Simulation summary

r2SCAN run on Co4ZnGa5 (P4/mmm, No. 123) finished: rigidity modulus = 61.7 GPa, Young's modulus = 162 GPa, Poisson coefficient = 0.32, density = 8.72 g/cc, bulk modulus (K) = 148 GPa, universal anisotropy index A^U = 0.91